At the HSE06 hybrid DFT level, CaAlSbO (P6_3mc) shows a theoretical band gap of 2.00 eV.
According to HSE06 hybrid DFT, Rh5Zn (P4/mmm) has a theoretical band gap of 0.00 eV.
At the r2SCAN meta-GGA level, ScPd5Al2 (I4/mmm) shows a theoretical band gap of 0.00 eV.
According to HSE06+D3(BJ), ZrS2 (R-3m) (under biaxial strain of +3% in the (0001) plane, other dimensions fixed) has a theoretical band gap of 1.77 eV. Measurements on unstrained ZrS2 (phase not stated) find a band gap of 1.68 eV (single crystal, 298 K, indirect, E perpendicular to c, optical transmission).
At the HISS level, the (101) Zr2TiGa2 surface (P4/mbm) (11.6 Å thick film) shows a theoretical band gap of 0.00 eV.
According to HISS+SOC, TaV2Ni6Zn3 (Cmmm) has a theoretical band gap of 0.00 eV.
According to HSE06 hybrid DFT, Sr2Rh3IrSn4 (P-4m2) has a theoretical band gap of 0.00 eV.
At the HSE06 hybrid DFT level, Pb2AlNbO6 (Fm-3m) shows a theoretical band gap of 3.67 eV.